DFT results

r²SCAN predicts that tetragonal calcium nickel palladium germanide Ca2NiPd3Ge4 (P-4m2) has an interband contribution to ε2 at 0.5 eV of 45, an interband contribution to ε2 at 0.75 eV of 60, an interband contribution to ε2 at 1 eV of 37, an interband contribution to ε2 at 1.25 eV of 26, an interband contribution to ε2 at 1.5 eV of 17 and an interband contribution to ε2 at 2 eV of 9.6. r²SCAN predicts that monoclinic Pd8GeSb2 (C2/m) has an interband contribution to ε2 at 3 eV of 9.7 and an interband contribution to ε2 at 5 eV of 6.9. r²SCAN gives orthorhombic Mg-Ag-Ga compound Mg4AgGa2 (Cmmm) an interband contribution to ε2 at 3 eV of 10 and an interband contribution to ε2 at 5 eV of 2.3. r²SCAN gives rhombohedral Sc-Zr-Ru-Al compound ScZr2Ru4Al (R-3m) an interband contribution to ε2 at 3 eV of 19 and an interband contribution to ε2 at 5 eV of 14.